Computed values

compound & space group & system & theory & maximum first-shell bond length around zinc [Å] & strain perpendicular to the (100) plane [%] \\
\hline
Zn$_{3}$Au$_{2}$Sc$_{2}$ & C2/m, #12 & under biaxial strain of +2.4% in the (100) plane & r2SCAN & 2.744 & -2.769 \\